Calculations on TaWGeSi3 [Amm2, orthorhombic] with r2SCAN+SOC yield a density of states within about 0.2 eV of the Fermi level of 0.228 states/eV per atom.
Calculations on Ti2Hf2O [P4/mmm, tetragonal] with HSE yield a density of states within about 0.2 eV of the Fermi level of 0.503 states/eV per atom, a shear modulus (Hill average) of 88.23 GPa, a Young's modulus (Hill average) of 221.1 GPa, an elastic constant C11 of 207.9 GPa, an elastic constant C12 of 120.2 GPa and an elastic constant C13 of 103.7 GPa.
With HSE, we obtain for Hg3Pt2Sr [P6/mmm, hexagonal] a density of states within about 0.2 eV of the Fermi level of 0.355 states/eV per atom, a shear modulus (Hill average) of 28.31 GPa, a Young's modulus (Hill average) of 76.53 GPa, an elastic constant C11 of 102.6 GPa, an elastic constant C12 of 59.03 GPa and an elastic constant C13 of 81.09 GPa.
With OFR2, we obtain for Ni2Cu2Al [I4/mmm] (-1% biaxial strain in the (001) plane) a density of states within about 0.2 eV of the Fermi level of 0.423 states/eV per atom.
Calculations on VPb [P213] with LDA yield a density of states within about 0.2 eV of the Fermi level of 0.786 states/eV per atom.
Calculations on CrSi [P21/c, monoclinic] with rSCAN yield a density of states within about 0.2 eV of the Fermi level of 0.638 states/eV per atom.
Calculations on AlMo4Ti5 [P4/mmm, tetragonal] with HSE12 yield a density of states within about 0.2 eV of the Fermi level of 0.814 states/eV per atom.
With LDA, we obtain for PdSnSe2 [R-3m] a density of states within about 0.2 eV of the Fermi level of 0.581 states/eV per atom and a mean Fermi velocity of 7.080 10⁵ m/s.
With BEEF-vdW, we obtain for GaNi4Hf [Cmmm, orthorhombic] a density of states within about 0.2 eV of the Fermi level of 0.682 states/eV per atom.
Calculations on Zr2InN [R3m] with r²SCAN yield a density of states within about 0.2 eV of the Fermi level of 0.427 states/eV per atom, a mean Fermi velocity of 4.211 10⁵ m/s, a Drude plasma energy (mean over directions) of 3.671 eV, a Drude plasma energy (in the basal plane) of 4.030 eV, a Drude plasma energy (along c) of 2.819 eV and a resistivity times mean free path, ρλ (mean over directions) of 18.05 10⁻¹⁶ Ω m².
Calculations on Pd2Nb [Immm, orthorhombic] with r²SCAN yield a density of states within about 0.2 eV of the Fermi level of 0.596 states/eV per atom and a mean Fermi velocity of 5.670 10⁵ m/s.
With HSE, we obtain for TiTa2Mg2 [I4/mmm, tetragonal] a density of states within about 0.2 eV of the Fermi level of 0.581 states/eV per atom.
With r2SCAN+rVV10, we obtain for PbInNa2 [F-43m, cubic] a density of states within about 0.2 eV of the Fermi level of 0.593 states/eV per atom and a mean Fermi velocity of 6.442 10⁵ m/s.
With GGA-PBEsol, we obtain for CoNi3 [Pmmn] a density of states within about 0.2 eV of the Fermi level of 1.284 states/eV per atom, a spin polarisation near the Fermi level of -75.74 % and a largest spin moment on one atom of 1.848 μB. Experiment gives CoNi3 (Fm-3m) an ordered moment of 1.9 μB (for Co, neutron diffraction).
Calculations on ZrNiAs [Cmcm] (+1.6% biaxial strain in the (001) plane, other dimensions held) with r2SCAN+D3(BJ) yield a density of states within about 0.2 eV of the Fermi level of 0.781 states/eV per atom, an energy relative to the unstrained cell of 8.570 meV/atom and a mean in-plane stress, positive in tension of 5.070 GPa.
Calculations on BiInS2 [R-3m, rhombohedral] (under biaxial strain of +1.6% in the (0001) plane) with optPBE-vdW yield a density of states within about 0.2 eV of the Fermi level of 0.160 states/eV per atom, a mean Fermi velocity of 10.13 10⁵ m/s, an energy relative to the unstrained cell of 4.050 meV/atom and a mean in-plane stress, positive in tension of 1.560 GPa.
Calculations on TaAuCo [P63/mmc] with HSE (remark: doubtful) yield a density of states within about 0.2 eV of the Fermi level of 0.719 states/eV per atom.
With r²SCAN, we obtain for Zn3CuIr2 [Cmmm, orthorhombic] (using the Ir2AuZn3 cell parameters) a density of states within about 0.2 eV of the Fermi level of 0.192 states/eV per atom.
With HSE, we obtain for ZnNi2V [P4/mmm, tetragonal] a density of states within about 0.2 eV of the Fermi level of 0.372 states/eV per atom and a mean Fermi velocity of 5.396 10⁵ m/s.
With MS1, we obtain for In4AlN2As3 [R3m] a density of states within about 0.2 eV of the Fermi level of 0.124 states/eV per atom.
Calculations on the (010) surface of SrCuMnSe3 [P21/m] (5.9 Å film) with HSE yield a density of states within about 0.2 eV of the Fermi level of 0.138 states/eV per atom, a spin polarisation near the Fermi level of 100 % and a largest spin moment on one atom of 4.185 μB.
With MS-PBEl, we obtain for WV [Fd-3m, cubic] (under biaxial strain of +1.5% in the (111) plane) a density of states within about 0.2 eV of the Fermi level of 0.893 states/eV per atom and a mean Fermi velocity of 5.128 10⁵ m/s.